Simulation summary

Calculations on orthorhombic Cu₅AgAu₂ in #55 with r²SCAN yield a nearest-neighbour bond length d(Cu–Au) of 2.60 Å, a NN Cu–Cu separation of 2.61 Å and a nearest-neighbour bond length d(Cu–Ag) of 2.67 Å.

With r2SCAN+rVV10, we obtain for hexagonal WMo₂Te₄Se₂ in #187 a nearest-neighbour bond length d(W–Se) of 2.57 Å and a nearest-neighbour bond length d(Mo–Te) of 2.70 Å.

Calculations on Rb2N2F in C2/m with r²SCAN yield a NN N–N separation of 1.17 Å and a nearest-neighbour bond length d(Rb–F) of 2.83 Å.

Calculations on rhombohedral CsK₂In₃F₁₂ in #166 with r²SCAN yield a nearest-neighbour bond length d(In–F) of 2.01 Å, a nearest-neighbour bond length d(K–F) of 2.55 Å and a nearest-neighbour bond length d(Cs–F) of 3.00 Å.

With r²SCAN, we obtain for τ-MnAl a nearest-neighbour bond length d(Mn–Al) of 2.66 Å.

With r²SCAN, we obtain for tetragonal LaBiV₂O₈ in #119 a nearest-neighbour bond length d(V–O) of 1.71 Å, a nearest-neighbour bond length d(Bi–O) of 2.42 Å and a nearest-neighbour bond length d(La–O) of 2.44 Å.

With r2SCAN+rVV10, we obtain for tetragonal Fr₄RuO₄ in #87 a nearest-neighbour bond length d(Ru–O) of 1.90 Å and a nearest-neighbour bond length d(Fr–O) of 2.85 Å.

Calculations on monoclinic C₃₂H₂₀Co₂N₂O₈ in #12 with r2SCAN+rVV10 yield a nearest-neighbour bond length d(H–C) of 1.08 Å, a nearest-neighbour bond length d(C–O) of 1.26 Å, a nearest-neighbour bond length d(N–C) of 1.34 Å, a NN C–C separation of 1.38 Å and a nearest-neighbour bond length d(Co–O) of 1.88 Å.

Calculations on orthorhombic Hf₅Zr₅Sb₆ in #38 with r²SCAN yield a NN Hf–Hf separation of 2.86 Å, a nearest-neighbour bond length d(Hf–Sb) of 2.87 Å and a nearest-neighbour bond length d(Zr–Sb) of 2.88 Å.

With r²SCAN, we obtain for hexagonal YNb₆Sn₆ in #191 a NN Nb–Nb separation of 2.89 Å, a nearest-neighbour bond length d(Nb–Sn) of 2.92 Å and a nearest-neighbour bond length d(Y–Sn) of 3.13 Å.

With r2SCAN+rVV10, we obtain for monoclinic (Cl₃)(AsF₆) in #14 a nearest-neighbour bond length d(As–F) of 1.72 Å and a NN Cl–Cl separation of 2.00 Å.

With r²SCAN, we obtain for tetragonal AcMg₆In₂ in #123 a NN In–In separation of 2.86 Å, a nearest-neighbour bond length d(Mg–In) of 2.90 Å, a NN Mg–Mg separation of 3.16 Å and a nearest-neighbour bond length d(Ac–In) of 3.61 Å.

Calculations on orthorhombic HgCr₂Se₃S in #44 with r²SCAN yield a nearest-neighbour bond length d(Cr–S) of 2.44 Å, a nearest-neighbour bond length d(Cr–Se) of 2.54 Å, a nearest-neighbour bond length d(Hg–S) of 2.55 Å and a nearest-neighbour bond length d(Hg–Se) of 2.60 Å.

With r²SCAN, we obtain for tetragonal Ir₂FeGa in #123 a nearest-neighbour bond length d(Ir–Fe) of 2.61 Å and a nearest-neighbour bond length d(Ir–Ga) of 2.61 Å.

With r²SCAN, we obtain for monoclinic Pd₈Ga₂Sn in #12 a nearest-neighbour bond length d(Pd–Ga) of 2.48 Å and a nearest-neighbour bond length d(Pd–Sn) of 2.64 Å.

Calculations on monoclinic BaAl₂TiO₆ in #15 with r²SCAN yield a nearest-neighbour bond length d(Ti–O) of 1.81 Å, a nearest-neighbour bond length d(Al–O) of 1.82 Å and a nearest-neighbour bond length d(Ba–O) of 2.67 Å.

With r2SCAN+U, we obtain for TlCu2SnF8 in P-1 a nearest-neighbour bond length d(Cu–F) of 1.96 Å, a nearest-neighbour bond length d(Sn–F) of 1.96 Å and a nearest-neighbour bond length d(Tl–F) of 2.50 Å.

Calculations on orthorhombic La₂Ni₃As in #69 with r²SCAN yield a NN Ni–Ni separation of 2.35 Å, a nearest-neighbour bond length d(Ni–As) of 2.38 Å and a nearest-neighbour bond length d(La–Ni) of 3.07 Å.

Calculations on B2 LiMg with r²SCAN yield a nearest-neighbour bond length d(Li–Mg) of 2.97 Å.

Calculations on rhombohedral Sc₄Rh₂PdAu in #166 with r²SCAN yield a nearest-neighbour bond length d(Sc–Rh) of 2.79 Å, a nearest-neighbour bond length d(Sc–Pd) of 2.80 Å and a nearest-neighbour bond length d(Sc–Au) of 2.85 Å.

Calculations on rhombohedral Na₄GaCr₃O₈ in #166 with r2SCAN+U yield a nearest-neighbour bond length d(Ga–O) of 2.01 Å, a nearest-neighbour bond length d(Cr–O) of 2.02 Å and a nearest-neighbour bond length d(Na–O) of 2.35 Å.

With r2SCAN+U+rVV10, we obtain for trigonal TlCaMnBr₆ in #147 a nearest-neighbour bond length d(Mn–Br) of 2.57 Å, a nearest-neighbour bond length d(Ca–Br) of 2.81 Å and a nearest-neighbour bond length d(Tl–Br) of 2.82 Å.

Calculations on tetragonal MnCo₂Ru in #123 with r²SCAN yield a NN Co–Co separation of 2.56 Å and a nearest-neighbour bond length d(Mn–Ru) of 2.56 Å.

With r²SCAN, we obtain for hexagonal BaCa₅ in #189 a NN Ca–Ca separation of 3.97 Å and a nearest-neighbour bond length d(Ba–Ca) of 4.05 Å.